r²SCAN+rVV10 gives La6CBi3 [P21/c, #14] an average Bader charge of La of 1.18 e, an average Bader charge of C of -2.09 e and an average Bader charge of Bi of -1.65 e. HLE17 predicts that the (100) surface of Ga2BN3 [Imm2] (8.8 Å film) has a surface ionization energy of 6.6 eV. r²SCAN gives Y2Ni2Zn3 [C2/m, #12] an E_f of -0.4 eV atom⁻¹. r²SCAN gives MnNi9Ga2 [P4/mmm, #123] a real part of the relative permittivity at 633 nm of -11 and an ε″(633 nm) of 28. r²SCAN gives Hf2RhIrAs2 [Pm] an E_f of -1.0 eV atom⁻¹. HSE06 + spin-orbit coupling predicts that 1T-TiSe2 has a S_undoped(300 K) of -16 μV K⁻¹, a S_undoped(600 K) of -17 μV K⁻¹ and a S_undoped(900 K) of -16 μV K⁻¹. r²SCAN gives Zr2PdCu3In2 [P-4m2, #115] an average Bader charge of Zr of 1.52 e, an average Bader charge of Pd of -1.14 e, an average Bader charge of Cu of -0.64 e and an average Bader charge of In of 0.01 e. r²SCAN predicts that La3Pd5Si [Imma, #74] has a net spin moment of 0.0 μ_B/atom.